Computed values

- cubic boron arsenide (No. 216), +3% (001) biaxial strain: DFT (PBEsol) electron effective mass 0.30 m0